{"formula": "Mg2Ir3Sb", "sg": "P-3m1", "xc": "hybrid DFT (HSE06)", "calculated band gap [eV]": 0.00}
{"formula": "TiAg2", "sg": "I4/mmm", "xc": "AM05", "calculated band gap [eV]": 0.00}